First-principles data

r²SCAN+rVV10 with HSE06 band edges run on C18H18Br2N2 (space group P21/c), P on N's site (remark: Its formation energy is below zero at every Fermi level, so either the crystal takes up this defect in bulk, or a competing phase that would limit it isn't listed) finished: (+2/0) charge transition level above the VBM = 0.27 eV, (+2/0) charge transition level below the CBM = 3.89 eV
r²SCAN+rVV10 run on C6H7NS (space group Pc) finished: elastic constant C11 = 47.0 GPa, elastic constant C12 = 18.8 GPa, elastic constant C13 = 11.4 GPa, elastic constant C22 = 34.6 GPa, elastic constant C23 = 15.8 GPa, elastic constant C33 = 12.4 GPa
r²SCAN+U run on VP2O7 (space group Fdd2), 300 K finished: 3rd-order/2nd-order force ratio in percent for thermal displacements with classical statistics = 13, percentage contribution of four-phonon processes to the scattering of heat-carrying phonons = 25, wave-like tunneling share of κL in percent = 18
r²SCAN run on IrMo2Ti8 (space group C2/m) finished: ρ × λ (worst axis) = 17.1 ×10⁻¹⁶ Ω m²
r²SCAN run on PrBO3 (space group Pnma), at 300 K finished: 3rd-order/2nd-order force ratio in percent for thermal displacements with classical statistics = 14, percentage contribution of four-phonon processes to the scattering of heat-carrying phonons = 6, wave-like tunneling share of κL in percent = 8
r²SCAN run on AgMgAs (space group Pnma) finished: C_abs/V of a small sphere in water (400–700 nm) = 7.2 μm²/μm³, C_abs/V of a small sphere in water (700–1350 nm) = 1.5 μm²/μm³
TASK run on Al5In2P6As (space group R3m) finished: median energy of optical transitions = 5.818 eV
r²SCAN+rVV10 run on Ge2O3 (space group R-3), 300 K finished: upper cut-off frequency enclosing 50% of the integrated spectral thermal conductivity κ(ω) = 53 1/cm, upper cut-off frequency enclosing 90% of the integrated spectral thermal conductivity κ(ω) = 123 1/cm
r²SCAN + spin-orbit coupling run on FeCuRb2Se4 (space group Fddd) finished: MAE/V = 0.72 MJ/m³, magneto-crystalline anisotropy energy E_MCA = 0.98 meV per magnetic atom, spin magnetisation = 0.16 T
r²SCAN run on Ag3Pt4 (space group Cm) finished: formation enthalpy = 0.01 eV/atom
r²SCAN run on LiTa3O8 (space group C2/c) finished: modulus of rigidity (G) = 69.2 GPa, elastic modulus = 174 GPa, Poisson coefficient = 0.26, volumetric mass density = 8.19 g/cm³, bulk modulus under hydrostatic loading = 119 GPa, Ranganathan–Ostoja-Starzewski anisotropy index = 0.12
mBJ run on ZnMg5O6 (space group R32), ε_biax = +0.5% in the (0001) plane finished: calculated lowest direct band-gap energy E_dir = 4.768 eV
r²SCAN+rVV10 run on InLi4Br5 (space group P3m1) finished: ΔE(VB1–VB2) = 0.60 eV
r²SCAN run on V3Si on Si(001), with segregated Mo finished: energy per unit interface area = 1.03 J/m2
r²SCAN run on Zn3MgSeS2Te (space group Amm2) finished: mean interatomic distance between sulfur and its 4 nearest neighbouring atoms = 2.404 angstrom
r²SCAN run on Al10Ru2U (space group Cmcm) finished: mean net atomic charge of U from Bader analysis = 1.20 e, mean net atomic charge of Ru from Bader analysis = -5.20 e, mean net atomic charge of Al from Bader analysis = 0.92 e
r²SCAN run on AlHf2Ge4 (space group P-4m2) finished: absorptive part of the interband relative permittivity at 3 eV = 18, absorptive part of the interband relative permittivity at 5 eV = 12
PBEsol run on HgCuAgGeS4 (space group I-4) finished: wavenumber of the lowest-lying optical phonon at the Brillouin zone centre (negative if imaginary) = 32.74 1/cm
r²SCAN run on Ni2Y2CSi2 (space group C2/m), at 1.5 GPa finished: calculated band gap = 0.00 eV
r²SCAN with HSE06 band edges run on ilmenite-type MgGeO3 (space group R-3), Mg vacancy, in the growth that favours it most (remark: further charges may be stable) finished: formation energy in the +2 charge state with the Fermi level at the valence band maximum = 2.00 eV, formation energy in the +1 charge state with the Fermi level at the valence band maximum = 3.29 eV, formation energy in the 0 charge state with the Fermi level at the valence band maximum = 4.73 eV, formation energy in the -1 charge state with the Fermi level at the valence band maximum = 5.64 eV, formation energy in the -2 charge state with the Fermi level at the valence band maximum = 7.94 eV
r²SCAN+rVV10 run on Ba8Rh2Au (space group C2/m) finished: cell volume per atom = 47.4 Å3/atom
r²SCAN run on WC-type ZrSe (space group P-6m2) finished: modulus of rigidity (G) = 77 GPa, elastic modulus = 193 GPa
PET-OMAD-S (machine-learned potential) run on InScN2 (space group Pmmm) finished: formation enthalpy = -0.94 eV/atom
HSE06 run on CrCaF5 (space group P2_1/c) finished: calculated smallest valence-to-conduction band separation at the same k-point = 4.76 eV